Calculated properties

1. lead zinc vanadate hydroxide (Pnma): r2SCAN+U unit cell volume (Z = 4) 432.7 Å³
2. Pb2V3O9 (lead vanadium oxide) (Cc): r2SCAN+U volume of the unit cell (Z = 4) 766.1 Å³, volume per atom 13.68 Å³